Computed values

* Y2SiTe [C2/m]: MACE-MPA-0 (machine-learned potential) unit cell volume (Z = 2) 218.3 Å³, volume per atom 27.29 Å³
* TiMoAl [P63/mmc]: MS2 volume of the conventional unit cell 93.06 Å³, number of atoms in the cell 6
* LaNb2Ru3 [P4/mmm]: DFT-PBEsol unit cell volume (6 atoms) 104.9 Å³, volume per atom 17.48 Å³
* AgAu [R-3m]: r2SCAN+rVV10 volume of the conventional unit cell (hexagonal axes) 102.3 Å³, number of formula units Z 3
* Li2PbGeTe4 [I-42m]: DFT-PBEsol unit cell volume (Z = 2) 456.6 Å³
* U2Mn [P6/mmm]: MS1 (remark: doubtful) unit cell volume (Z = 1) 48.10 Å³, volume per atom 16.03 Å³
* CuRu2O6 [Immm]: r2SCAN+U volume of the conventional unit cell 393.1 Å³, number of atoms in the cell 36
* MoWCoNi4Cu [I4mm]: PET-OMat-S (machine-learned potential) unit cell volume (Z = 4) 386.4 Å³
* LuRh2Ge2 [I4/mmm]: DFT-r2SCAN cell volume (Z = 2) 169.9 Å³
* Ba8InN4 [R-3m]: DFT-PBEsol cell volume (hexagonal axes, Z = 3) 1335 Å³
* rock-salt ScN [Fm-3m]: PET-OMAD-S (machine-learned potential) volume of the unit cell 89.09 Å³, number of atoms in the cell 8, volume per atom 11.14 Å³
* CdHgO2 [R-3m]: DFT (LDA) conventional cell volume (hexagonal axes) 188.8 Å³, number of formula units Z 3, volume per atom 15.73 Å³